| Compound | Space group | Functional | Volume of the unit cell (Z = 4) [Å³] |
|---|---|---|---|
| YScAuAg | F-43m | PET-OMat-S (machine-learned potential) | 349.6 |